First-principles data

- CaMgZn2Al (space group I-4m2), -1.5% biaxial strain in the (001) plane: DFT-LDA calculated electronic band gap 0.0 eV
- P63/mmc Hf2S(0001) deposited on P63/mmc WSe2(0001): r²SCAN+rVV10 smallest cross-interface atomic separation 2.71 Å, interface dipole potential step ΔV 0.35 eV
- InGa2N3 (space group I-4m2, No. 119), [001] axis strained uniaxially by +1.5%: DFT (r2SCAN) a-axis length 3.272 Å, c 14.33 Å, crystallographic density D_x 6.414 g/cm^3, mean nearest-neighbour distance 1.998 Å, minimum first-shell coordination distance d_min of N 1.968 Å, maximum distance from N to its first-shell neighbors 2.142 Å
- Y6C2N (space group C2/m): r²SCAN+rVV10 ΔH_f -0.7 eV atom⁻¹
- BaB2Se6 (space group Cmce, No. 64), H_i, in the growth limit that most favours this defect: r²SCAN with HSE06 band edges formation energy with the Fermi level at midgap 0.90 eV
- monolayer PtSeTe stacked on monolayer WS2: r²SCAN+rVV10 with HSE06 band edges (remark: this method failed a lab check: barrier for holes) valence band step from PtSeTe to WS2 -0.954 eV
- Sr2IrPtAl4 (space group Amm2, No. 38), Ir-193 Mossbauer data: DFT (r2SCAN) Ir Mössbauer isomer shift with respect to iridium metal 1.14 mm/s
- Sc2TaC2N (space group P-3m1, No. 164): DFT (r2SCAN) compression modulus 233 GPa
- BaMgB2O5 (space group C2, No. 5): r²SCAN + SOC valence-band spin-splitting energy 14 meV, magnitude of the conduction-band spin splitting 0.00 meV
- Ca2NiCu3Ga4 (space group P-4m2, No. 115): DFT (r2SCAN) ΔH_f -0.4 eV atom⁻¹
- NaCdIn2(PO4)3 (space group C2/c, No. 15): r²SCAN + SOC valence-band spin-splitting energy 0.00 meV, valence-band spin-splitting constant 0.00 eV Å, magnitude of the conduction-band spin splitting 0.00 meV, coefficient α of the linear-in-k spin splitting in the conduction band 0.00 eV Å
- Sr3Pd2Si4 (space group C2/m, No. 12): DFT (r2SCAN) Sr 4d PDOS at E_F (states/eV/Sr atom) 0.30, Pd 4d PDOS at E_F (states/eV/Pd atom) 0.19, Si 3p PDOS at E_F (states/eV/Si atom) 0.33